Task: estimate the r2SCAN+rVV10 shifted to the HSE06 gap result for Ba2BiCl (barium bismuth chloride) (R-3m).
Answer: index of refraction at 589 nm for light polarized perpendicular to the c-axis 2.97 and refractive index n in the crystallographic c direction at λ = 589 nm 3.28

Task: estimate the r2SCAN+rVV10 shifted to the HSE06 gap result for AuTeCl7 (P-1).
Answer: refractive index at 589 nm in a direction 11° from the b axis 2.00, RI at 589 nm (close to the ab-plane normal) 2.19 and index of refraction at 589 nm along a principal axis tilted 10° from a 2.40

Task: estimate the r2SCAN shifted to the HSE06 gap result for MgZnPdO4 (magnesium zinc palladium oxide) (Imma).
Answer: refractive index for 589 nm light polarised parallel to the a-axis 2.41, b-axis refractive index at 589 nm 2.53 and refractive index n in the crystallographic c direction at λ = 589 nm 2.51

Q: What does r2SCAN+rVV10 shifted to the HSE06 gap give for Cs3TlTh2Te6 (C2/m)?
A: The refractive index at 31° from [001] at a wavelength of 589 nm is 2.64, the b-axis refractive index at 589 nm is 3.01 and the index of refraction at 589 nm along a principal axis tilted 49° from a is 3.28.